1. Ti3Pt4Zn2 [C2/m, #12]: r2SCAN lightness in the CIE L*a*b* color space 75, redness (a*) 2, CIELAB yellow-blue coordinate b* 4, metric chroma C*ab 4
2. TiTa3V8 [P3m1]: r2SCAN lightness in the CIE L*a*b* color space 84, redness (a*) -2, CIELAB yellow-blue coordinate b* 1, metric chroma C*ab 2
3. La3CuGa10 [Pmmm, #47]: r2SCAN shear elastic modulus 54.5 GPa, E-modulus 132 GPa, lateral contraction ratio ν 0.21, calculated density 6.73 g/cm^3, bulk modulus under hydrostatic loading 76.1 GPa, universal anisotropy index A^U 0.23
4. Ca2Pt6P [C2/m, #12]: r2SCAN formation enthalpy -0.85 eV atom⁻¹
5. Pd3Au12Zn [P4/mmm, #123]: r2SCAN formation enthalpy -0.10 eV atom⁻¹
6. Y3VO6 [R-3, #148]: r2SCAN+U average on-site IFC (Y) 255 N/m, average on-site IFC (V) 284 N/m, average on-site IFC (O) 168 N/m
7. La2Ag6Al9 [P6/mmm, #191]: r2SCAN plasma energy ħω_p 3.64 eV, rms band velocity at the Fermi level 6.08 ×10⁵ m/s, ρλ 23.8 ×10⁻¹⁶ Ω m², minimum unscreened plasma frequency 3.57 eV, maximum Drude plasma frequency 3.79 eV, ρλ product along the best axis 22.4 ×10⁻¹⁶ Ω m²
8. BaNbSbO6 [Cm, #8]: HSE06 (remark: doubtful) me* 0.71 m_e
9. Ti6IrGe2 [P-62m, #189]: r2SCAN density of states at the Fermi level with spin-orbit coupling 0.61 per eV per atom
10. YPtAu2(001) surface [Pmmn, #59]: r2SCAN work function Φ 4.67 eV
11. MnCo3Zn [Cmcm, #63]: r2SCAN+SOC magnetic anisotropy energy (MAE) 0.014 meV per magnetic atom, magnetocrystalline anisotropy field μ₀H_A 0.24 T, κ (magnetic hardness) 0.27, theoretical limit of the magnetic energy product (BH)_max 258 kJ/m³, net spin magnetization 1.61 T
12. glassy Hf20.6Y14.5Al3.1O50N11.7: r2SCAN (remark: a learned potential made the glass) εs 20.113
13. LaPtGeSi2 [I4mm, #107]: r2SCAN unscreened free-carrier plasma energy ħω_p 4.39 eV, smallest principal Drude plasma energy ħω_p 2.68 eV, lowest plasmon energy 15.96 eV, solar energy absorption of an opaque layer 44 %, visible light transmission (VLT) through a 10 nm film 18 %, width of the hyperbolic region 0.00 eV
14. VO2 (vanadium dioxide) [Cmcm, #63], (110) surface plane, film 14.0 angstroms in thickness: PBEsol surface energy 1.16 J/m²
15. Ti4Ru [I4/m, #87]: MACE-MPA-0 (machine-learned potential) lowest zone-centre optic mode frequency (negative when imaginary) 103.0 cm⁻¹
16. ordered Hg0.75Zn0.25Se [I-42m, #121]: r2SCAN+rVV10 shear elastic modulus 15.5 GPa, E-modulus 42.7 GPa, lateral contraction ratio ν 0.37, calculated density 7.51 g/cm^3, bulk modulus under hydrostatic loading 55.5 GPa, universal anisotropy index A^U 1.2